Simulation summary

According to r2SCAN, Zr2NiPt [Amm2] has a states at the Fermi level per eV per atom of its element (Zr 4d) of 0.56, a states at the Fermi level per eV per atom of its element (Ni 3d) of 0.21 and a states at the Fermi level per eV per atom of its element (Pt 5d) of 0.099. At the r2SCAN level, Ca on Ga's site next to Ca on Ga's site in wurtzite GaN [P63mc] (remark: the host may rearrange around Ca_Ga–Ca_Ga(+1)) shows a transition level above valence band (+1/-1) of 0.00 eV.